Computed values

MgS3Sr2 (P-3m1) | r2SCAN meta-GGA | cell volume V (6 atoms): 144.1 Å³ | volume per atom: 24.02 Å³
CdMgTe4Zn2 (P3m1) | GGA-PBEsol | unit cell volume: 246.0 Å³ | number of atoms in the cell: 8
Ba5In4S7Te4 (Imm2) | r2SCAN meta-GGA | unit cell volume (40 atoms): 1294 Å³
Al6Mg2N (Fm-3m) | GGA-PBEsol | volume of the conventional unit cell: 575.0 Å³ | number of formula units Z: 4 | volume per atom: 15.97 Å³
In31P32V (P-43m) | r2SCAN+rVV10 | unit cell volume: 1620 Å³ | number of atoms in the cell: 64
Mg3O4Zn (Cmmm) | r2SCAN meta-GGA | unit-cell volume (16 atoms): 150.4 Å³
TaAu (Cmme) | r2SCAN+SOC | unit cell volume (8 atoms): 140.0 Å³
AsNi2P (P-6m2) | DFT-LDA | volume of the unit cell: 50.67 Å³ | number of formula units Z: 1 | volume per atom: 12.67 Å³
Lu2Pt (Pnma) | r2SCAN meta-GGA | unit cell volume (Z = 4): 277.1 Å³
InMoTi2 (P4/mmm) | r2SCAN meta-GGA | unit-cell volume: 69.56 Å³ | number of formula units Z: 1
AsGa3PSb (Imm2) | r2SCAN meta-GGA | conventional cell volume (12 atoms): 285.3 Å³ | volume per atom: 23.77 Å³
AlAs2GaIn4P4 (C222) | GGA-PBEsol | volume of the conventional unit cell (24 atoms): 586.1 Å³
AsO3Sb (Pna21) | r2SCAN+rVV10 | unit-cell volume (20 atoms): 335.0 Å³
C4N5Rb (P21/c) | r2SCAN meta-GGA | conventional cell volume (40 atoms): 691.2 Å³
Ge2Si2Sn (R3m) | GGA-PBEsol | cell volume (hexagonal axes): 715.0 Å³ | number of formula units Z: 6 | volume per atom: 23.83 Å³
CoRbS2 (Cmcm) | r2SCAN meta-GGA | unit cell volume (16 atoms): 394.1 Å³ | volume per atom: 24.63 Å³
GaIn2Sb3 (I-4m2) | SCAN | cell volume (Z = 2): 392.1 Å³
F6FePt (R-3) | r2SCAN meta-GGA | unit cell volume (hexagonal axes): 306.4 Å³ | number of atoms in the cell: 24 | volume per atom: 12.77 Å³
SSe5Sn3 (R3) | r2SCAN+D3(BJ) | cell volume V (hexagonal axes): 696.0 Å³ | number of formula units Z: 3
InMn2O6Sb (R3) | r2SCAN meta-GGA (remark: not the ground state) | cell volume V (hexagonal axes, Z = 3): 356.0 Å³ | volume per atom: 11.87 Å³
Sb4Te3 (R-3m) | HSE06 hybrid DFT | unit cell volume (hexagonal axes): 680.0 Å³ | number of formula units Z: 3
BaCaPt (P4/nmm) | r2SCAN meta-GGA | unit cell volume (6 atoms): 188.0 Å³ | volume per atom: 31.34 Å³
MgMnO6Te (P312) | r2SCAN meta-GGA (remark: not the ground state) | cell volume V: 96.40 Å³ | number of formula units Z: 1
orthorhombic tridymite (SiO2) (C2221) | r2SCAN meta-GGA | cell volume (24 atoms): 357.1 Å³